{"formula": "InGaN₂(010) [wurtzite (10-10)]/LaRhO₃(110)", "xc": "r2SCAN+rVV10 with HSE06 band edges", "barrier height for holes going from the film to the substrate [eV]": 0.00, "barrier height for electrons going from the substrate to the film [eV]": -0.55}
{"formula": "rhombohedral NiAgCu₅", "sg": "R3m, no. 160", "xc": "DFT-LDA", "calculated band gap [eV]": 0.00}
{"formula": "monoclinic Tl₃TeI", "sg": "C2/m, no. 12", "xc": "r2SCAN+rVV10", "mean bond length between the I site and its 5 nearest neighbours [Å]": 3.542}
{"formula": "hexagonal LaRh₆Sn₄", "sg": "P6̄m2, no. 187", "xc": "DFT (r2SCAN)", "bare conduction-electron plasma energy E_p [eV]": 3.17, "minimum principal-axis bare plasma energy ħω_p,min [eV]": 3.11, "lowest volume plasmon energy E_p [eV]": 14.42, "total solar absorptance of an opaque surface [%]": 44, "visible light transmittance of a 10 nm film [%]": 24, "spectral extent of optical hyperbolicity [eV]": 0.00}